DFT results

| formula | symmetry | functional | result |
|---|---|---|---|
| orthorhombic B4DyNi | Cmmm, #65 | GGA-PBE | cell volume 231.6 Å³; number of atoms in the cell 24 |
| B1 cadmium selenide | - | GGA-PBEsol | unit-cell volume 179.0 Å³; number of atoms in the cell 8; volume per atom 22.38 Å³ |
| orthorhombic C3Mo4 | Cmmm, #65 | PET-MAD-S 1.6 (machine-learned potential) | volume of the unit cell 155.3 Å³; number of atoms in the cell 14 |
| Pb2Hg2SnSe5 | R3m | PET-MAD-S 1.6 (machine-learned potential) | volume of the conventional unit cell (hexagonal axes) 1601 Å³; number of atoms in the cell 60 |
| tetragonal AgGaPd2 | I4/mmm, #139 | r²SCAN | cell volume 121.3 Å³; number of formula units Z 2; volume per atom 15.17 Å³ |
| monoclinic B3InSb4 | Cm, #8 | GGA-PBEsol | unit cell volume 340.9 Å³; number of atoms in the cell 16 |
| tetragonal Fe2Mn5Pt3 | P4/mmm, #123 | GGA-PBEsol | volume of the unit cell (10 atoms) 127.8 Å³ |
| hexagonal Br9Cr2K3 | P63/m, #176 | r2SCAN+U+rVV10 | unit-cell volume 829.4 Å³; number of formula units Z 2 |
| rhombohedral C3Sn2Zr5 | R-3m, #166 | GGA-PBEsol | cell volume (hexagonal axes) 498.9 Å³; number of formula units Z 3 |
| In4SeS3 | R3m | PBE+D3(BJ) | cell volume (hexagonal axes) 647.8 Å³; number of formula units Z 3; volume per atom 26.99 Å³ |
| monoclinic Ag10CoO12Pb3 | C2, #5 | PBE+U | unit cell volume 779.5 Å³; number of atoms in the cell 52 |
| cubic In3Li | Pm-3m, #221 | r2SCAN+D3(BJ)-ATM | unit-cell volume 89.96 Å³; number of formula units Z 1; volume per atom 22.49 Å³ |